Calculated properties

crystal & symmetry & theory & volume of the conventional unit cell (10 atoms) [Å³] \\
\hline
Hf3Se2 & I4/mmm & HSE06+D3(BJ) & 197.3 \\